Computed values

formula, space group, functional, result
SnBa3O4, Pmn2_1, DFT-r2SCAN, principal component of the electric field gradient at the tin site -30.0 ×10²¹ V/m²; EFG asymmetry (Sn) 0.96
Au2AgPdBa6, R3, DFT-r2SCAN, principal component of the electric field gradient at the palladium site -0.46 ×10²¹ V/m²; EFG asymmetry (Pd) 0.00; modulus of the palladium nuclear quadrupole coupling e²Qq/h 7.42 MHz; highest pure quadrupole resonance frequency of palladium 2.23 MHz; principal component of the electric field gradient at the silver site -0.56 ×10²¹ V/m²; EFG asymmetry (Ag) 0.00
Al2Pd9Mn, P4/mmm, DFT-r2SCAN, principal component of the electric field gradient at the manganese site 0.21 ×10²¹ V/m²; EFG asymmetry (Mn) 0.00; modulus of the manganese nuclear quadrupole coupling e²Qq/h 1.66 MHz; highest pure quadrupole resonance frequency of manganese 0.497 MHz; principal component of the electric field gradient at the aluminum site -0.12 ×10²¹ V/m²; EFG asymmetry (Al) 0.00
NpK2O2Br4, C2/m, r²SCAN+U, principal component of the electric field gradient at the potassium site 0.36 ×10²¹ V/m²; EFG asymmetry (K) 0.62; modulus of the potassium nuclear quadrupole coupling e²Qq/h 0.530 MHz; highest pure quadrupole resonance frequency of potassium 0.282 MHz; principal component of the electric field gradient at the oxygen site 1.40 ×10²¹ V/m²; EFG asymmetry (O) 0.07
AlGa3Ni9Mn3, Pm-3m, DFT-r2SCAN, principal component of the electric field gradient at the manganese site -0.55 ×10²¹ V/m²; EFG asymmetry (Mn) 0.00; modulus of the manganese nuclear quadrupole coupling e²Qq/h 4.39 MHz; highest pure quadrupole resonance frequency of manganese 1.32 MHz; principal component of the electric field gradient at the gallium site 0.32 ×10²¹ V/m²; EFG asymmetry (Ga) 0.00
Au4Mg2YCa, R-3m, DFT-r2SCAN, principal component of the electric field gradient at the calcium site 0.21 ×10²¹ V/m²; EFG asymmetry (Ca) 0.00; modulus of the calcium nuclear quadrupole coupling e²Qq/h 0.208 MHz; highest pure quadrupole resonance frequency of calcium 0.044 MHz; principal component of the electric field gradient at the yttrium site 0.50 ×10²¹ V/m²; EFG asymmetry (Y) 0.00
Ag5Mg12Ba2, R-3m, DFT-r2SCAN, principal component of the electric field gradient at the barium site 4.55 ×10²¹ V/m²; EFG asymmetry (Ba) 0.00; modulus of the barium nuclear quadrupole coupling e²Qq/h 25.9 MHz; highest pure quadrupole resonance frequency of barium 13.0 MHz
Pt5VP, P4/mmm, DFT-r2SCAN, principal component of the electric field gradient at the vanadium site 1.93 ×10²¹ V/m²; EFG asymmetry (V) 0.00; modulus of the vanadium nuclear quadrupole coupling e²Qq/h 2.43 MHz; highest pure quadrupole resonance frequency of vanadium 0.520 MHz; principal component of the electric field gradient at the phosphorus site 1.49 ×10²¹ V/m²; EFG asymmetry (P) 0.00
MgRhIrO6, P-31c, DFT-r2SCAN, principal component of the electric field gradient at the magnesium site 0.14 ×10²¹ V/m²; EFG asymmetry (Mg) 0.00; modulus of the magnesium nuclear quadrupole coupling e²Qq/h 0.674 MHz; highest pure quadrupole resonance frequency of magnesium 0.202 MHz; principal component of the electric field gradient at the rhodium site 5.06 ×10²¹ V/m²; EFG asymmetry (Rh) 0.00
Sn5Ni3Sb, P2/m, DFT-r2SCAN, principal component of the electric field gradient at the antimony site 13.6 ×10²¹ V/m²; EFG asymmetry (Sb) 0.92; modulus of the antimony nuclear quadrupole coupling e²Qq/h 179 MHz; highest pure quadrupole resonance frequency of antimony 48.0 MHz
Ag2Lu, I4/mmm, DFT-r2SCAN, principal component of the electric field gradient at the lutetium site 2.92 ×10²¹ V/m²; EFG asymmetry (Lu) 0.00; modulus of the lutetium nuclear quadrupole coupling e²Qq/h 246 MHz; highest pure quadrupole resonance frequency of lutetium 52.8 MHz; principal component of the electric field gradient at the silver site -3.70 ×10²¹ V/m²; EFG asymmetry (Ag) 0.00
Bi3InAg4Sr2, P-4m2, r²SCAN+rVV10, principal component of the electric field gradient at the strontium site 2.19 ×10²¹ V/m²; EFG asymmetry (Sr) 0.64; modulus of the strontium nuclear quadrupole coupling e²Qq/h 16.2 MHz; highest pure quadrupole resonance frequency of strontium 2.61 MHz; principal component of the electric field gradient at the indium site -12.0 ×10²¹ V/m²; EFG asymmetry (In) 0.00
Ir4MnCa2Ge3, P-4m2, DFT-r2SCAN, principal component of the electric field gradient at the calcium site 0.66 ×10²¹ V/m²; EFG asymmetry (Ca) 0.20; modulus of the calcium nuclear quadrupole coupling e²Qq/h 0.647 MHz; highest pure quadrupole resonance frequency of calcium 0.138 MHz; principal component of the electric field gradient at the manganese site 0.83 ×10²¹ V/m²; EFG asymmetry (Mn) 0.00
Mn3YRa4O12, R-3m, r²SCAN+U, principal component of the electric field gradient at the yttrium site 1.63 ×10²¹ V/m²; EFG asymmetry (Y) 0.00
K2LiLuSb2, Ibam, r²SCAN+rVV10, principal component of the electric field gradient at the antimony site 10.2 ×10²¹ V/m²; EFG asymmetry (Sb) 0.11; modulus of the antimony nuclear quadrupole coupling e²Qq/h 134 MHz; highest pure quadrupole resonance frequency of antimony 40.1 MHz
TaNiBa2O6, Fm-3m, r²SCAN+U, principal component of the electric field gradient at the barium site 0.00 ×10²¹ V/m²; principal component of the electric field gradient at the nickel site 0.00 ×10²¹ V/m²; principal component of the electric field gradient at the tantalum site 0.00 ×10²¹ V/m²; principal component of the electric field gradient at the oxygen site 7.63 ×10²¹ V/m²; EFG asymmetry (O) 0.00; modulus of the oxygen nuclear quadrupole coupling e²Qq/h 4.72 MHz
GaTa5Si2, I4/mcm, DFT-r2SCAN, principal component of the electric field gradient at the gallium site 2.96 ×10²¹ V/m²; EFG asymmetry (Ga) 0.00; modulus of the gallium nuclear quadrupole coupling e²Qq/h 12.2 MHz; highest pure quadrupole resonance frequency of gallium 6.11 MHz; principal component of the electric field gradient at the silicon site 2.36 ×10²¹ V/m²; EFG asymmetry (Si) 0.38
Rh2CoSc3, P4/mmm, DFT-r2SCAN, principal component of the electric field gradient at the cobalt site 0.68 ×10²¹ V/m²; EFG asymmetry (Co) 0.00; modulus of the cobalt nuclear quadrupole coupling e²Qq/h 6.88 MHz; highest pure quadrupole resonance frequency of cobalt 1.47 MHz
FeCm3O6, Cmc2_1, r²SCAN+U, principal component of the electric field gradient at the iron site -4.75 ×10²¹ V/m²; EFG asymmetry (Fe) 0.16
TlNaGeO4, Pnma, DFT-r2SCAN, principal component of the electric field gradient at the sodium site 1.06 ×10²¹ V/m²; EFG asymmetry (Na) 0.35; modulus of the sodium nuclear quadrupole coupling e²Qq/h 2.66 MHz; highest pure quadrupole resonance frequency of sodium 1.36 MHz; principal component of the electric field gradient at the thallium site 18.1 ×10²¹ V/m²; EFG asymmetry (Tl) 0.75
Mg2Ag2Al, Immm, DFT-r2SCAN, principal component of the electric field gradient at the aluminum site 3.81 ×10²¹ V/m²; EFG asymmetry (Al) 0.48; modulus of the aluminum nuclear quadrupole coupling e²Qq/h 13.5 MHz; highest pure quadrupole resonance frequency of aluminum 3.89 MHz
AgNiS2O8, C2/m, r²SCAN+U, principal component of the electric field gradient at the sulfur site -0.36 ×10²¹ V/m²; EFG asymmetry (S) 0.57; modulus of the sulfur nuclear quadrupole coupling e²Qq/h 0.604 MHz; highest pure quadrupole resonance frequency of sulfur 0.318 MHz
Al2In3Ba3, Cmcm, DFT-r2SCAN, principal component of the electric field gradient at the aluminum site -0.20 ×10²¹ V/m²; EFG asymmetry (Al) 0.50; modulus of the aluminum nuclear quadrupole coupling e²Qq/h 0.726 MHz; highest pure quadrupole resonance frequency of aluminum 0.209 MHz
C16H16Se2, P2_1/c, r²SCAN+rVV10, principal component of the electric field gradient at the selenium site -59.5 ×10²¹ V/m²; EFG asymmetry (Se) 0.46